Calculations on the (111) surface of Cu4Pd12S7 [I-43m] with r²SCAN (remark: on the S side of (111), next to Pd) yield a r2SCAN H2* dissociation barrier of 0.24 eV, an ETS for H2 dissociation in r2SCAN of -0.31 eV and an EFS(H2 dissociation, adjacent fragments, r²SCAN) of -0.45 eV.